Calculated properties

Sn₂Zn₂Se₃Te [Cm, monoclinic] by LDA (remark: doubtful: it includes the strain energy of another functional's geometry) => formation energy from the elements -0.3 eV per atom
Ba₄MgZn₃Ge₄ [I-42m, tetragonal] by LDA (remark: doubtful: it includes the strain energy of another functional's geometry) => formation energy from the elements -0.5 eV per atom